Calculated properties

- Ba1 In3 Sr3 (space group #166): r2SCAN EFG V<sub>zz</sub> (Ba) 6.45 ×10²¹ V/m², electric field gradient asymmetry η at the barium nucleus 0.00, Ba quadrupolar coupling magnitude 36.8 MHz, position of the highest-frequency peak in the barium NQR spectrum 18.4 MHz, EFG V<sub>zz</sub> (Sr) 4.83 ×10²¹ V/m², electric field gradient asymmetry η at the strontium nucleus 0.18
- Au10 Ge2 Sr1 (space group #69): r2SCAN EFG V<sub>zz</sub> (Sr) 2.92 ×10²¹ V/m², electric field gradient asymmetry η at the strontium nucleus 0.60, Sr quadrupolar coupling magnitude 21.6 MHz, position of the highest-frequency peak in the strontium NQR spectrum 3.49 MHz, EFG V<sub>zz</sub> (Ge) 4.02 ×10²¹ V/m², electric field gradient asymmetry η at the germanium nucleus 0.90
- C16H13Br2NO (space group P21/m): r2SCAN+rVV10 EFG V<sub>zz</sub> (O) 13.6 ×10²¹ V/m², electric field gradient asymmetry η at the oxygen nucleus 0.37, O quadrupolar coupling magnitude 8.41 MHz, position of the highest-frequency peak in the oxygen NQR spectrum 2.46 MHz, EFG V<sub>zz</sub> (N) -7.26 ×10²¹ V/m², electric field gradient asymmetry η at the nitrogen nucleus 0.00
- Cu5 H2 Mn2 O18 P4 (space group #2): r2SCAN+U EFG V<sub>zz</sub> (Mn) -1.49 ×10²¹ V/m², electric field gradient asymmetry η at the manganese nucleus 0.52, Mn quadrupolar coupling magnitude 11.9 MHz, position of the highest-frequency peak in the manganese NQR spectrum 3.41 MHz, EFG V<sub>zz</sub> (H) 3.81 ×10²¹ V/m², electric field gradient asymmetry η at the hydrogen nucleus 0.03
- Ca2 La1 Pt9 (space group #166): r2SCAN EFG V<sub>zz</sub> (Ca) 0.14 ×10²¹ V/m², electric field gradient asymmetry η at the calcium nucleus 0.00, Ca quadrupolar coupling magnitude 0.141 MHz, position of the highest-frequency peak in the calcium NQR spectrum 0.030 MHz, EFG V<sub>zz</sub> (La) 15.2 ×10²¹ V/m², electric field gradient asymmetry η at the lanthanum nucleus 0.00
- Ag2 Sc2 Zn15 (space group #166): r2SCAN EFG V<sub>zz</sub> (Sc) -0.06 ×10²¹ V/m², electric field gradient asymmetry η at the scandium nucleus 0.00, Sc quadrupolar coupling magnitude 0.346 MHz, position of the highest-frequency peak in the scandium NQR spectrum 0.074 MHz, EFG V<sub>zz</sub> (Ag) 2.66 ×10²¹ V/m², electric field gradient asymmetry η at the silver nucleus 0.00
- C<sub>10</sub>H<sub>10</sub>N<sub>4</sub>O<sub>8</sub>U (space group #2): r2SCAN+rVV10 EFG V<sub>zz</sub> (U) 111 ×10²¹ V/m², electric field gradient asymmetry η at the uranium nucleus 0.31
- ordered Cs<sub>0.5</sub>Na<sub>0.5</sub>AgCl<sub>2</sub> (space group #23): r2SCAN+rVV10 EFG V<sub>zz</sub> (Cs) 2.22 ×10²¹ V/m², electric field gradient asymmetry η at the cesium nucleus 0.80, Cs quadrupolar coupling magnitude 0.184 MHz, position of the highest-frequency peak in the cesium NQR spectrum 0.037 MHz, EFG V<sub>zz</sub> (Na) -0.21 ×10²¹ V/m², electric field gradient asymmetry η at the sodium nucleus 0.35
- Ge2 Ir1 Ni1 Sr1 (space group #119): r2SCAN EFG V<sub>zz</sub> (Sr) -3.78 ×10²¹ V/m², electric field gradient asymmetry η at the strontium nucleus 0.00, Sr quadrupolar coupling magnitude 27.9 MHz, position of the highest-frequency peak in the strontium NQR spectrum 4.64 MHz, EFG V<sub>zz</sub> (Ni) -2.91 ×10²¹ V/m², electric field gradient asymmetry η at the nickel nucleus 0.00
- Br6 Ge1 Rb1 Sc1 (space group #149): r2SCAN+rVV10 EFG V<sub>zz</sub> (Br) -14.2 ×10²¹ V/m², electric field gradient asymmetry η at the bromine nucleus 0.46, Br quadrupolar coupling magnitude 106 MHz, position of the highest-frequency peak in the bromine NQR spectrum 54.7 MHz
- Cr1 Mn1 S4 (space group #10): r2SCAN+rVV10 EFG V<sub>zz</sub> (Mn) -0.34 ×10²¹ V/m², electric field gradient asymmetry η at the manganese nucleus 0.82, Mn quadrupolar coupling magnitude 2.75 MHz, position of the highest-frequency peak in the manganese NQR spectrum 0.749 MHz, EFG V<sub>zz</sub> (Cr) -0.70 ×10²¹ V/m², electric field gradient asymmetry η at the chromium nucleus 0.67
- Ge2 La2 Sc1 (space group #127): r2SCAN EFG V<sub>zz</sub> (La) 8.40 ×10²¹ V/m², electric field gradient asymmetry η at the lanthanum nucleus 0.20, La quadrupolar coupling magnitude 41.9 MHz, position of the highest-frequency peak in the lanthanum NQR spectrum 8.93 MHz, EFG V<sub>zz</sub> (Sc) 3.11 ×10²¹ V/m², electric field gradient asymmetry η at the scandium nucleus 0.00